Computed values

We ran PBEsol+DMFT on GeLaMn (#129) (+1% axial strain in the [001] direction) and found that its largest persistent d-electron local moment in the paramagnet is 2.528 Bohr magnetons and its largest unscreened (instantaneous) d-shell local moment is 2.999 Bohr magnetons.
When CuF$_8$Fr$_2$ (#139) is calculated with DFT-r2SCAN, the average QTAIM atomic volume of Fr is 39.5 Å3, the average QTAIM atomic volume of Cu is 6.3 Å3 and the average QTAIM atomic volume of F is 14.3 Å3.
We ran DFT-r2SCAN on Sb$_4$Sr$_5$Zn (#146) (NSP calculation) and found that its E$_{form}$ is -1.12 eV atom⁻¹.
When erbium at the indium position in ordered In0.25Al0.75N (Cm) (assuming phase equilibrium with the bulk decomposition products) is calculated with r2SCAN with HSE06 band edges, the formation energy at the VBM for charge state +1 is 1.13 eV and the formation energy at the VBM for charge state 0 is 1.24 eV.
When Li3BiMnO6 (C2) is calculated with r2SCAN+U, the convex hull distance ΔE$_{hull}$ is 70 meV per atom, the calculated density is 5.42 g/cc and the formation enthalpy with spin-orbit coupling is -1.738 eV atom⁻¹.
We ran DFT-r2SCAN on Hf$_4$ScTi (#5) and found that its minimum hafnium–titanium bond distance d$_{min}$ is 3.06 Å, its smallest hafnium–hafnium separation d$_{min}$ is 3.07 Å and its minimum scandium–titanium bond distance d$_{min}$ is 3.10 Å.
We ran r2SCAN-L on GeP$_2$Pb (#122) and found that its E$_{form}$ is 0.06 eV atom⁻¹.
When BiIn$_3$Se(1 0 0) surface (#11) (t$_{film}$ = 6.5 Å) is calculated with DFT-r2SCAN, the work function φ is 4.24 eV.
When trigonal CaZn$_2$As$_2$(0001) covered by cubic NiSi$_2$(111) is calculated with r2SCAN+rVV10 (remark: this method failed a lab check: work of separation), the work of interfacial separation is 1.16 J m⁻².
We ran MACE-MPA-0 (machine-learned potential) on MgNi$_5$ (#65) and found that its bulk modulus B$_0$ is 142 GPa.
When RhRuSnY (#216) is calculated with DFT-r2SCAN, the Y 4d projected DOS at the Fermi level (states/eV per Y atom) is 0.065, the Ru 4d projected DOS at the Fermi level (states/eV per Ru atom) is 0.19, the Rh 4d projected DOS at the Fermi level (states/eV per Rh atom) is 0.12, the Sn 5s projected DOS at the Fermi level (states/eV per Sn atom) is 0.001 and the Sn 5p projected DOS at the Fermi level (states/eV per Sn atom) is 0.047.
When Be3As2 (P63/mmc) is calculated with PET-OMat-S (machine-learned potential), the V/N is 15.5 A^3/atom.
We ran r2SCAN+rVV10 with HSE06 band edges on Br on Se's site in AsSe2 (C2) (site 4c at 0.17 0.79 0.85, in the growth that favours it most) and found that its formation energy at the VBM for charge state +1 is 0.45 eV, its formation energy at the VBM for charge state 0 is 1.44 eV and its formation energy at the VBM for charge state -1 is 2.79 eV.
When tetragonal BaAu$_2$O$_4$(112) covered by cubic Pb(100) is calculated with r2SCAN+rVV10, the smallest cross-interface atomic separation is 2.19 Å and the potential step due to the interface dipole is -1.38 eV.
When S$_7$SeV$_2$Zr$_2$ (#8) (cell parameters taken from Zr$_2$Sn$_2$S$_7$Se) is calculated with DFT-r2SCAN, the mean nearest-neighbour (NN) spacing is 2.395 Å and the ⟨d$_{NN}$⟩ (V site, 6-fold coordination) is 2.477 Å.
When As$_2$Pd$_2$Sr (#139) is calculated with DFT-r2SCAN, the second-order elastic constant C$_{11}$ is 152 GPa, the second-order elastic constant C$_{12}$ is 43.4 GPa, the second-order elastic constant C$_{13}$ is 70.7 GPa, the second-order elastic constant C$_{33}$ is 137 GPa, the second-order elastic constant C$_{44}$ is 43.2 GPa and the second-order elastic constant C$_{66}$ is 23.8 GPa.